DFT results

With DFT (LDA), we obtain for orthorhombic CrIrSe (Cmcm, No. 63) a unit cell volume of 203.2 Å³ and a number of formula units Z of 4.
Calculations on RbLiGeF6 (P312) with PET-MAD-S 1.6 (machine-learned potential) yield a unit cell volume of 138.3 Å³ and a number of formula units Z of 1.
With HISS, we obtain for cubic CoGaRuZr (F-43m, No. 216) a unit cell volume of 227.8 Å³ and a number of formula units Z of 4.
Calculations on zincblende GeSn with DFT (LDA) yield a unit cell volume (8 atoms) of 218.1 Å³ and a volume per atom of 27.26 Å³.
Calculations on rhombohedral BiLa6Se12 (R-3, No. 148) with HISS yield a unit cell volume (hexagonal axes, Z = 3) of 1776 Å³.
Calculations on tetragonal Ge2NbTiZr2 (P-4m2, No. 115) with r²SCAN+SOC yield a unit cell volume (Z = 1) of 110.1 Å³ and a volume per atom of 18.35 Å³.
Calculations on trigonal MoP4Re2Ta (P3m1, No. 156) with SCAN yield a unit cell volume (8 atoms) of 115.1 Å³.
With DFT (r2SCAN), we obtain for Sc2RuPt (P4/mmm) a unit cell volume (4 atoms) of 67.80 Å³.
With DFT (r2SCAN), we obtain for monoclinic Na5O5Sb (C2/m, No. 12) a unit cell volume of 283.6 Å³, a number of formula units Z of 2 and a volume per atom of 12.89 Å³.
With hybrid DFT (HSE06), we obtain for BaZnGa3 (I-4m2) a unit cell volume of 223.4 Å³ and a number of formula units Z of 2.
With DFT (r2SCAN), we obtain for monoclinic BaGa2La2O8Pb (P21, No. 4) a unit cell volume of 430.9 Å³ and a number of atoms in the cell of 28.
Calculations on orthorhombic Al5Cu6Ta (Cmmm, No. 65) with DFT-PBEsol yield a unit cell volume (24 atoms) of 319.6 Å³.
With DFT-PBEsol, we obtain for Sr2PdPtAu2Al4 (Amm2) a unit cell volume (20 atoms) of 407.2 Å³.
With PET-OMAD-S (machine-learned potential), we obtain for trigonal C6MoTa2Zr3 (P3m1, No. 156) a unit cell volume (Z = 1) of 139.1 Å³ and a volume per atom of 11.59 Å³.
With r²SCAN0, we obtain for orthorhombic AsCr (Pnma, No. 62) a unit cell volume (Z = 4) of 137.0 Å³.
With DFT (r2SCAN), we obtain for cubic HfN4Zr3 (Pm-3m, No. 221) a unit cell volume of 95.50 Å³ and a number of atoms in the cell of 8.
With DFT-PBE, we obtain for Pb2ZrTiO6 (Amm2) a unit cell volume (20 atoms) of 287.0 Å³.
Calculations on rhombohedral CN2Zn (R-3m, No. 166) with r²SCAN+rVV10 yield a unit cell volume (hexagonal axes, 12 atoms) of 125.6 Å³.
Calculations on trigonal C6NbTi5 (P-3m1, No. 164) with DFT (r2SCAN) yield a unit cell volume of 124.0 Å³ and a number of atoms in the cell of 12.
Calculations on AuC4N3 (Ima2) with rVV10 yield a unit cell volume (32 atoms) of 509.1 Å³ and a volume per atom of 15.91 Å³.
Calculations on TiTaO4 (I-4m2) with SevenNet-0 (machine-learned potential) yield a unit cell volume of 151.4 Å³ and a number of atoms in the cell of 12.
With DFT (LDA), we obtain for trigonal S4SnZr (P-3m1, No. 164) a unit cell volume of 126.9 Å³ and a number of formula units Z of 1.
With PET-OMat-S+D3(BJ) (machine-learned potential), we obtain for trigonal AlAsSSi (P3m1, No. 156) a unit cell volume (Z = 1) of 86.81 Å³.
With DFT (r2SCAN), we obtain for Fe3Rh4Ga (P4/mmm) a unit cell volume (8 atoms) of 107.1 Å³.